DFT results

crystal & symmetry & case & theory & result \\
\hline
Mo4Ta3(101) & No. 139 & film 9.5 angstroms in thickness & r²SCAN & surface energy 3.53 J/m2 \\
Zn5In2S8 & I-4m2 & electrons & r2SCAN + SOC & Seebeck coefficient at 300 K (doping 1e+18 per cm³) -290 μV/K; Seebeck coefficient at 300 K (doping 1e+19 per cm³) -118 μV/K; Seebeck coefficient at 300 K (doping 1e+20 per cm³) -32 μV/K \\
In2Pt2Pd5 & No. 12 & - & r²SCAN & mean Bader basin volume (Pd) 16.0 Å³; mean Bader basin volume (Pt) 17.9 Å³; mean Bader basin volume (In) 14.2 Å³ \\
CrCoSc2O6 & No. 148 & - & GGA-PBEsol & bulk modulus 173 GPa \\